Simulation summary

Calculations on Al₂Ga₂Sn [P4/mbm] with DFT-r2SCAN yield a nearest neighbours (Ga–Al) of 2.75 Å and a nearest neighbours (Sn–Sn) of 3.03 Å.
Calculations on C40 CrSi₂ [P6₂22] with r²SCAN + spin-orbit coupling (remark: The undoped crystal's own electrons and holes change the coefficient by 10 μV/K or more up to 10¹⁹ per cm³ at 600 K and up to 10²⁰ at 900 K, and the second set's often at heavier doping and lower temperature too. Those values hang on the gap, and on giving electrons and holes the same relaxation time. HSE06 gives these bands a gap of 1.37 eV) yield a undoped Seebeck coefficient (300 K) of -30 μV/K, a undoped Seebeck coefficient (600 K) of 39 μV/K and a undoped Seebeck coefficient (900 K) of 83 μV/K.
Calculations on CaHf4Pd5 [P4/mmm] with DFT-r2SCAN yield a states at the Fermi level of 0.78 per eV per atom.
Calculations on AgCl₆RbSc [C2] with r²SCAN+rVV10 yield an electron density of states mass of 3.9 m_e, an effective density of conduction states at 300 K of 1.9e+20 per cm³, a distance to the next conduction band of its spin of 3.07 eV, a distance to the conduction bottom of the other spin of 3.16 eV, a hole mass of 6.1 m_e and a hole density of states mass of 5.1 m_e.
With DFT-r2SCAN, we obtain for RaHf8C2N8 [P2/m] a volume of 14 Å³/atom.
Calculations on Au8Zn3Ga2 [Cmmm] with DFT-r2SCAN yield an absorption of a small sphere in water (400 to 700 nm) of 18 μm²/μm³ and an absorption of a small sphere in water (700 to 1350 nm) of 1.2 μm²/μm³.
Calculations on Ca4MnO5 [I4/m] with r²SCAN+U (remark: without LO-TO splitting) yield a highest zone-center phonon frequency of 432 cm-1.
With DFT-r2SCAN, we obtain for AlN₂Ti [P4/mmm] a field gradient Vzz (Al) of 0.50 ×10²¹ V/m², a field gradient's asymmetry (Al) of 0.00, a quadrupole coupling size (Al) of 1.78 MHz, a highest NQR line (Al) of 0.533 MHz, a field gradient Vzz (Ti) of 2.14 ×10²¹ V/m² and a field gradient's asymmetry (Ti) of 0.00.
When Al on C (diamond) is measured, the Schottky barrier for holes is 0.85 eV ((001) face, hydrogen-terminated surface, I-V). Calculations on an Al/diamond(110) Schottky contact with r²SCAN with HSE06 band edges (remark: this method failed its lab check) yield an electron barrier of 4.37 eV and a hole barrier of 0.92 eV.
Calculations on AsIMgSr [R3̄m] with r²SCAN+rVV10 yield a nearest neighbours (Mg–As) of 2.70 Å, a nearest neighbours (Sr–As) of 3.22 Å and a nearest neighbours (Sr–I) of 3.23 Å.
Calculations on CCa₄O₉Tl₂ [Imm2] with DFT-HSE06 yield a calculated band gap of 2.5 eV.
With WC, we obtain for ordered AlSb₀.₅P₀.₅ [I4̄2d] a calculated smallest direct gap of 0.697 eV.
Calculations on hydrohalite (NaCl·2H₂O) with DFT-HSE06 yield a calculated least direct gap of 6.66 eV and a calculated band gap with spin-orbit coupling of 6.62 eV.
Calculations on the InSe/SnS₂ vdW heterojunction with r²SCAN+rVV10 yield a binding energy of 11.86 meV/Å², a spacing of 3.45 Å and an interface dipole of -0.004 eV.
With r²SCAN with HSE06 band edges, we obtain for a Sb dopant on a Sn site (SbSn) in langasite-type Ga₅La₃O₁₄Sn (in the growth that favours it most) (remark: By its imaginary polar vibration the perfect crystal would distort at 0 K, and these numbers are for the undistorted form) a formation energy with Fermi level at valence band top (charge +1) of -3.71 eV and a formation energy with Fermi level at valence band top (charge -1) of 4.89 eV.
With DFT-r2SCAN, we obtain for Al₃HfRu₄ [Pmmm] an absorption of a small sphere in water (400 to 700 nm) of 14 μm²/μm³ and an absorption of a small sphere in water (700 to 1350 nm) of 9.8 μm²/μm³.